{"compound": "NaEuCu2F8", "space_group": "I422", "method": "DFT (r2SCAN)", "effective density of states in the valence band at 300 K [cm⁻³]": 7.2e+20, "valence-band separation E_v1 − E_v2 within the VBM spin channel [eV]": 0.00, "energy separation between the spin-up and spin-down valence-band maxima [eV]": 0.12}
{"compound": "C4H7CuNO5", "space_group": "P21/c", "method": "r2SCAN+rVV10", "effective density of states in the valence band at 300 K [cm⁻³]": 6e+20, "valence-band separation E_v1 − E_v2 within the VBM spin channel [eV]": 0.00, "energy separation between the spin-up and spin-down valence-band maxima [eV]": 0.04}
{"compound": "IrSr₄O₆", "space_group": "R-3c", "method": "DFT (r2SCAN)", "effective density of states in the valence band at 300 K [cm⁻³]": 9.9e+19, "valence-band separation E_v1 − E_v2 within the VBM spin channel [eV]": 0.00, "energy separation between the spin-up and spin-down valence-band maxima [eV]": 0.22}
{"compound": "C16H12Cl2CoN8", "space_group": "P-1", "method": "r2SCAN+rVV10", "effective density of states in the valence band at 300 K [cm⁻³]": 2.6e+20, "valence-band separation E_v1 − E_v2 within the VBM spin channel [eV]": 0.08, "energy separation between the spin-up and spin-down valence-band maxima [eV]": 0.47}
{"compound": "PaDy₃Tl₃S₈", "space_group": "R-3m", "method": "r2SCAN+rVV10", "effective density of states in the valence band at 300 K [cm⁻³]": 6.2e+20, "valence-band separation E_v1 − E_v2 within the VBM spin channel [eV]": 1.25, "energy separation between the spin-up and spin-down valence-band maxima [eV]": 1.24}
{"compound": "PuAc₂Ba₃N₆", "space_group": "C2/m", "method": "DFT (r2SCAN)", "effective density of states in the valence band at 300 K [cm⁻³]": 2e+19, "valence-band separation E_v1 − E_v2 within the VBM spin channel [eV]": 0.39, "energy separation between the spin-up and spin-down valence-band maxima [eV]": 0.40}
{"compound": "MoCr₂YO₆", "space_group": "R3", "method": "r2SCAN+U", "effective density of states in the valence band at 300 K [cm⁻³]": 6.7e+20, "valence-band separation E_v1 − E_v2 within the VBM spin channel [eV]": 0.07, "energy separation between the spin-up and spin-down valence-band maxima [eV]": 0.42}
{"compound": "MnN₂F₄", "space_group": "C2/m", "method": "r2SCAN+U+rVV10", "effective density of states in the valence band at 300 K [cm⁻³]": 3.6e+20, "valence-band separation E_v1 − E_v2 within the VBM spin channel [eV]": 0.08, "energy separation between the spin-up and spin-down valence-band maxima [eV]": 0.45}
{"compound": "AuNiF₆", "space_group": "C2/c", "method": "r2SCAN+U", "effective density of states in the valence band at 300 K [cm⁻³]": 6.4e+20, "valence-band separation E_v1 − E_v2 within the VBM spin channel [eV]": 0.00, "energy separation between the spin-up and spin-down valence-band maxima [eV]": 0.76}
{"compound": "SrPuB₂O₆", "space_group": "R-3", "method": "DFT (r2SCAN)", "effective density of states in the valence band at 300 K [cm⁻³]": 1.1e+21, "valence-band separation E_v1 − E_v2 within the VBM spin channel [eV]": 0.27, "energy separation between the spin-up and spin-down valence-band maxima [eV]": 1.17}
{"compound": "SrCo₂As₂O₈", "space_group": "R-3", "method": "r2SCAN+U", "effective density of states in the valence band at 300 K [cm⁻³]": 1.6e+21, "valence-band separation E_v1 − E_v2 within the VBM spin channel [eV]": 0.28, "energy separation between the spin-up and spin-down valence-band maxima [eV]": 0.26}
{"compound": "C30H24CuN6O10S2", "space_group": "P-1", "method": "r2SCAN+rVV10", "effective density of states in the valence band at 300 K [cm⁻³]": 6.1e+20, "valence-band separation E_v1 − E_v2 within the VBM spin channel [eV]": 0.07, "energy separation between the spin-up and spin-down valence-band maxima [eV]": 0.02}